Simulation summary

crystal	space group	method	result
Sc<sub>4</sub>CoAl	F-43m, cubic	DFT-r2SCAN	mean Bader basin volume (Sc) 14.6 Å³; mean Bader basin volume (Co) 30.0 Å³; mean Bader basin volume (Al) 29.4 Å³
CaOs<sub>4</sub>Si<sub>2</sub>	Cmmm, orthorhombic	DFT-r2SCAN	mean Bader basin volume (Ca) 12.4 Å³; mean Bader basin volume (Os) 17.0 Å³; mean Bader basin volume (Si) 15.3 Å³
Co<sub>5</sub>Ni<sub>2</sub>Ga	Amm2, orthorhombic	DFT-r2SCAN	mean Bader basin volume (Co) 10.8 Å³; mean Bader basin volume (Ni) 11.2 Å³; mean Bader basin volume (Ga) 11.2 Å³
YCoSn	C2/m	DFT-r2SCAN	mean Bader basin volume (Y) 16.6 Å³; mean Bader basin volume (Co) 18.0 Å³; mean Bader basin volume (Sn) 27.8 Å³
NbAuBi	I4/mmm, tetragonal	DFT-r2SCAN	mean Bader basin volume (Nb) 16.1 Å³; mean Bader basin volume (Au) 23.3 Å³; mean Bader basin volume (Bi) 26.5 Å³
CsSrNp<sub>2</sub>O<sub>7</sub>	C2/m, monoclinic	r2SCAN+U	mean Bader basin volume (Cs) 38.5 Å³; mean Bader basin volume (Sr) 16.8 Å³; mean Bader basin volume (Np) 15.1 Å³; mean Bader basin volume (O) 16.2 Å³
ordered MnCo<sub>2</sub>Ga<sub>0.75</sub>Al<sub>0.25</sub>	R-3m, rhombohedral	DFT-r2SCAN	mean Bader basin volume (Mn) 10.5 Å³; mean Bader basin volume (Co) 12.9 Å³; mean Bader basin volume (Ga) 11.8 Å³; mean Bader basin volume (Al) 5.6 Å³
VMn<sub>2</sub>Ru<sub>3</sub>	P4/mmm, tetragonal	DFT-r2SCAN	mean Bader basin volume (V) 9.0 Å³; mean Bader basin volume (Mn) 10.3 Å³; mean Bader basin volume (Ru) 17.1 Å³